First-principles data

At the DFT-r2SCAN level, the zinc niobium fluoride ZnNbF6 (P42/m) shows a calculated band-gap energy of 1.19 eV.
At the r2SCAN+rVV10 with HSE06 band edges level, YNiSb(110)/ThNiSn(110) shows a hole barrier from the film into the substrate of -0.0197 eV and an electron barrier from the substrate into the film of 0.149 eV.
At the DFT-r2SCAN level, the Eu-Be compound EuBe13 (Fm-3c) shows a magnetic moment on the europium atom of 6.62 Bohr magnetons.
According to r2SCAN+U, the bismuth chromium oxide BiCrO3 (Pnma) has an average Bi Bader charge of 1.97 e, an average Cr Bader charge of 1.87 e and an average O Bader charge of -1.28 e.